Formula & Space group & Case & Method & Result \\
\hline
Mo3PtS7Te & Pm & -1.2% uniaxial strain along [100] & r2SCAN+D3(BJ) & longest Te–X distance (X = first-shell neighbor) 2.719 Å; average transverse strain 0.255 % \\
Bi$_5$As$_4$Te & #71 & P = 3 GPa & r2SCAN & longest Te–X distance (X = first-shell neighbor) 3.229 Å; ΔV/V -4.421 % \\